crystal & symmetry & theory & result \\
\hline
Li₇SbSe₂ & I4/mmm, no. 139 & DFT (r2SCAN) & calculated least direct gap 2.13 eV; calculated band gap with spin-orbit coupling 1.22 eV \\
LaIn(PO₄)₂ & P3̄, no. 147 & hybrid DFT (HSE06) & calculated least direct gap 6.57 eV; calculated band gap with spin-orbit coupling 6.21 eV \\
chalcopyrite MgSnP₂ & - & hybrid DFT (HSE06) & calculated least direct gap 2.10 eV \\
CsLaIn2Cl6 & R3 & r²SCAN+rVV10 & calculated least direct gap 3.58 eV \\
FeCH₃PO₃·H₂O & P2₁, no. 4 & hybrid DFT (HSE06) & calculated least direct gap 4.12 eV \\
Sr₂InGaS₅ & Cmc2₁, no. 36 & hybrid DFT (HSE06) & calculated least direct gap 2.93 eV; calculated band gap with spin-orbit coupling 2.83 eV \\
Rb₃Mg₂HgCl₉ & P3̄m1, no. 164 & hybrid DFT (HSE06) & calculated least direct gap 3.57 eV; calculated band gap with spin-orbit coupling 3.48 eV; calculated least direct gap with spin-orbit coupling 3.53 eV \\
Li₅NiSi₂O₈ & C2, no. 5 & hybrid DFT (HSE06) & calculated least direct gap 2.67 eV \\
Sr₃Po₂Se & P3̄m1, no. 164 & hybrid DFT (HSE06) & calculated least direct gap 2.49 eV; calculated band gap with spin-orbit coupling 1.38 eV; calculated least direct gap with spin-orbit coupling 1.72 eV \\
Sr₄Hf₃O₁₀ & I4/mmm, no. 139 & hybrid DFT (HSE06) & calculated least direct gap 5.52 eV; calculated band gap with spin-orbit coupling 5.27 eV; calculated least direct gap with spin-orbit coupling 5.43 eV \\
AlSe & R3m, no. 160 & hybrid DFT (HSE06) & calculated least direct gap 2.84 eV; calculated band gap with spin-orbit coupling 1.79 eV \\
NaSrCmWO6 & F-43m & hybrid DFT (HSE06) & calculated least direct gap 4.22 eV; calculated band gap with spin-orbit coupling 3.94 eV \\